formula, symmetry, system, theory, remark, result
Sr2LiNTe, No. 123, -, PBEsol+D3, -, frequency of the lowest Γ-point optical mode (negative values denote imaginary frequencies) 82.61 1/cm
In3Ga2P3As2, Imm2, "+2% biaxial strain in the (001) plane, other dimensions held", MACE-MPA-0+D3(BJ) (machine-learned potential), -, frequency of the lowest Γ-point optical mode (negative values denote imaginary frequencies) 53.42 1/cm
Zn4RhSc, No. 216, +2.4% [001] uniaxial strain, PBEsol, -, frequency of the lowest Γ-point optical mode (negative values denote imaginary frequencies) 89.36 1/cm
Al4InAs3Sb2, No. 44, -, PBEsol, -, frequency of the lowest Γ-point optical mode (negative values denote imaginary frequencies) 47.05 1/cm
Zn2CuPd, No. 123, -, HSE06, -, frequency of the lowest Γ-point optical mode (negative values denote imaginary frequencies) 130.3 1/cm
InCu4Mn, No. 216, +2% [110] uniaxial strain, r²SCAN, -, frequency of the lowest Γ-point optical mode (negative values denote imaginary frequencies) 84.05 1/cm
cubic perovskite TiPbO3, -, -, HSE06, -, frequency of the lowest Γ-point optical mode (negative values denote imaginary frequencies) -181.8 1/cm
Te2Se, No. 186, -, CHGNet 0.3.0+D3(BJ) (machine-learned potential), doubtful: it relaxed to a cell whose proportions differ from the given one's by over 8%, frequency of the lowest Γ-point optical mode (negative values denote imaginary frequencies) -48.65 1/cm
Ca4Po3Te, No. 221, -, r2SCAN+D3(BJ)-ATM, -, frequency of the lowest Γ-point optical mode (negative values denote imaginary frequencies) 43.15 1/cm; average electronic part of the relative permittivity 6.596; static refractive index n(0) averaged over directions 2.568; ne − no 0.000
NbVC2, No. 187, lattice parameters set to TaNbC2 values, PBEsol, -, frequency of the lowest Γ-point optical mode (negative values denote imaginary frequencies) 242.6 1/cm; ab-plane electron-phonon resistivity at 300 K 48.48 μΩ-cm; phonon-limited resistivity along the c axis at 300 K 20.32 μΩ-cm; electron-phonon mass enhancement parameter λ 1.226; electronic mean free path ℓ at 300 K 3.144 nm
CuMo3, No. 10, lattice parameters set to Mo3Ag values, EAM (force field), -, frequency of the lowest Γ-point optical mode (negative values denote imaginary frequencies) 118.1 1/cm
PtFe5Cr, No. 160, -, r²SCAN, doubtful, frequency of the lowest Γ-point optical mode (negative values denote imaginary frequencies) 23.84 1/cm
Zn2MgO3, No. 119, at 6 GPa, PBEsol, -, frequency of the lowest Γ-point optical mode (negative values denote imaginary frequencies) 112.9 1/cm; Tr(κL)/3 at 300 K 30.75 W/mK; phonon thermal conductivity perpendicular to the c-axis at 300 K 34.16 W/mK; orientation-averaged phonon thermal conductivity at 300 K for isotopically pure material 33.37 W/mK
SnGeSi2O8, Immm, -, PBEsol, -, frequency of the lowest Γ-point optical mode (negative values denote imaginary frequencies) 131.8 1/cm; average electronic part of the relative permittivity 4.045; Tr(κL)/3 at 300 K 22.27 W/mK; orientation-averaged phonon thermal conductivity at 300 K for isotopically pure material 23.07 W/mK; static refractive index n(0) averaged over directions 2.011
NbTiSe4, No. 10, "(001) in-plane biaxial strain of +2%, no out-of-plane cell relaxation", r2SCAN+D3(BJ), -, frequency of the lowest Γ-point optical mode (negative values denote imaginary frequencies) 95.40 1/cm
Sn2Ni, No. 140, -, PET-OMat-S (machine-learned potential), -, frequency of the lowest Γ-point optical mode (negative values denote imaginary frequencies) 75.66 1/cm
Al3NiCo2, No. 12, (001)-plane biaxial strain: -3%, r²SCAN, -, frequency of the lowest Γ-point optical mode (negative values denote imaginary frequencies) 188.9 1/cm
Fr5Br2I3, C2/m, -, PBEsol, -, frequency of the lowest Γ-point optical mode (negative values denote imaginary frequencies) 22.02 1/cm
GaIrRuV, No. 216, -, LDA, -, frequency of the lowest Γ-point optical mode (negative values denote imaginary frequencies) 171.7 1/cm
TaLaSr2Se6, No. 148, lattice parameters set to Ba2LaTaSe6 values, r²SCAN, -, frequency of the lowest Γ-point optical mode (negative values denote imaginary frequencies) 28.00 1/cm
BiSb3Se4Te2, Cm, -, rVV10, -, frequency of the lowest Γ-point optical mode (negative values denote imaginary frequencies) 39.08 1/cm
NiAs-type AlAs, -, "(0001) in-plane biaxial strain of +2.4%, no out-of-plane cell relaxation", PBEsol, -, frequency of the lowest Γ-point optical mode (negative values denote imaginary frequencies) 144.4 1/cm
Pb3Lu6O2, No. 139, -, LDA, -, frequency of the lowest Γ-point optical mode (negative values denote imaginary frequencies) 36.14 1/cm
GaInO3, No. 36, +1.5% [100] uniaxial strain, rVV10, -, frequency of the lowest Γ-point optical mode (negative values denote imaginary frequencies) 72.72 1/cm